Formula  System  Method  Remark  Energy of mixing from CrI3 and CrBr3 as such sheets [meV/atom]
Cr2IBr5  sheet  GGA-PBEsol  doubtful: the cell and its end members may not have kept one structure  4.133